At the HSE06 hybrid DFT level, Ag2ZnO4 (I41/a) shows a theoretical smallest valence-to-conduction band separation at the same k-point of 2.25 eV and a theoretical E_g^SOC of 2.18 eV. According to HSE06 hybrid DFT, the (110) face of Rb2ReBr6 (rubidium rhenium bromide) (Fm-3m, no. 225) (film thickness 11.1 Å) (remark: not the ground state) has a nearest-neighbor distance averaged over all atoms of 2.758 Å, a film thickness measured between the outermost atomic centers of 11.01 Å and a closest atom–atom distance of 2.491 Å. At the r2SCAN meta-GGA level, RbSnIO6 (P6_322, no. 182) shows a V_zz(I) of 2.77 ×10²¹ V/m², an EFG asymmetry (I) of 0.00, an absolute value of the nuclear quadrupole coupling constant of iodine of 46.1 MHz, an I NQR frequency ν_NQR (highest line) of 13.8 MHz, a V_zz(O) of 13.9 ×10²¹ V/m² and an EFG asymmetry (O) of 0.52. At the r2SCAN meta-GGA level, AuSbS2 (P2_1/c, no. 14) shows a magnetic moment of 0.00 μ_B/atom. According to r2SCAN+U, MgNiSiO4 (Pnma) has a bulk elastic modulus of 143 GPa. At the DFT-LDA level, PbGe5Si2 (P3m1, no. 156) shows a density of states within about 0.2 eV of the Fermi energy of 0.137 states/eV per atom. At the r2SCAN+U level, NiGa2TeO6 (C2/c, no. 15) shows a modulus of rigidity (G) of 49.3 GPa, a tensile modulus of 130 GPa, a Poisson's ratio of 0.32, a crystal density of 5.91 g/cm^3, a bulk modulus −V(∂P/∂V) of 111 GPa and an elastic anisotropy index Aᵁ of 1.1. At the r2SCAN meta-GGA level, YCrS3 (yttrium chromium sulfide) (Pnma, no. 62) (600 K) shows a κ_lat (a axis) of 1.8 W m-1 K-1, a κ_ph ∥ b of 1.4 W m-1 K-1 and a lattice thermal conductivity along the c axis of 1.3 W m-1 K-1.